| crystal | symmetry | theory | remark | result |
|---|---|---|---|---|
| RuGe2 | C2/m | r2SCAN | - | net moment 0.00 μB/formula unit |
| RhVS4 | Pnma | r²SCAN+rVV10 | - | net moment per formula unit 2.00 μB |
| Na4MoO4 | C2/m | r2SCAN | - | magnetic moment per formula unit 0.00 μB |
| Y11Cu4Al9 | Cmmm | r2SCAN | - | total magnetic moment per formula unit 0.00 μB |
| Heusler Cu2HfAl | Fm-3m | PBEsol | - | total magnetic moment 0.00 μB/formula unit |
| Li3CaMnN3 | R-3 | r2SCAN | - | net moment per formula unit 0.00 μB |
| cobalt aluminide (CoAl) | Pmmn | HSE06 | doubtful: it relaxed to a cell whose proportions differ from the given one's by over 8%; another spin order may be lower | magnetic moment 1.79 μB/formula unit |
| SrV3O8 | C2/m | r²SCAN+U | the magnetic order is undecided | total spin moment per formula unit 1.00 μB |
| CaVSnO5 | C2/c | r2SCAN | other calculations of this phase find no net moment | magnetic moment 1.00 μB/formula unit |
| BaSrLaRuO6 | R3 | PBEsol+SOC | not the ground state | magnetic moment per formula unit 2.98 μB |
| LiVF5 | C2/c | r²SCAN+U | the magnetic order is undecided | total spin moment 1.00 μB per formula unit |
| Sc4Mg3Pt | P4/mmm | r2SCAN | - | magnetic moment 0.00 μB per formula unit |
| Cs3AcU2Se6 | C2/m | r²SCAN+rVV10 | - | magnetic moment 6.0 μB/formula unit |
| AgAu3Sc2In2O8 | C2/m | r2SCAN | - | magnetic moment 0.00 μB/formula unit |
| Na6Fe2O5 | Cm | PBEsol | - | net magnetisation 0.00 μB per formula unit |
| ReCl2F6 | Pc | r²SCAN+rVV10 | - | total spin moment 1.00 μB/formula unit |